- YPtPb (F4̄3m): PBEsol unit cell volume 295.0 Å³, number of formula units Z 4
- LaMn₂Ge₂ (I4/mmm): r2SCAN volume of the conventional unit cell (Z = 2) 197.2 Å³